Simulation summary

CoOs2F12 [P-1] was studied in HSE06, where its theoretical energy gap equals 3.3 eV.
Within HSE06, Cs2Cu2US4 [C2/m, #12] is found to have a theoretical energy gap of 2.0 eV.
Within HSE06, Mn2Co3Si [P63/mmc] is found to have a theoretical energy gap of 0.0 eV.
LaMg2As2 [P-3m1] was studied in r2SCAN, where its theoretical energy gap equals 0.0 eV.